Computed values

compound  symmetry  functional  result
Pd2Cu3Au3  Immm  DFT-r2SCAN  unit cell volume (16 atoms) 234.9 Å³
Al4In2P2As3Sb  #8  DFT-PBEsol  unit cell volume (24 atoms) 591.5 Å³
SrCaFeGeO6  P4/nmm  DFT-PBEsol  unit cell volume (20 atoms) 215.2 Å³; volume per atom 10.76 Å³
BaMn2F6  #162  DFT-PBEsol  unit cell volume 147.1 Å³; number of formula units Z 1
SnGeSe3  R-3  vdW-DF3-opt1  unit cell volume (hexagonal axes) 747.4 Å³; number of formula units Z 6
WRu  #123  DFT-PBE  unit cell volume 30.00 Å³; number of formula units Z 1; volume per atom 15.00 Å³
Mo2SnP  #31  r2SCAN+SOC  unit cell volume (8 atoms) 135.5 Å³
Zr2Ni7  #12  DFT-PBE  unit cell volume (18 atoms) 234.0 Å³; volume per atom 13.00 Å³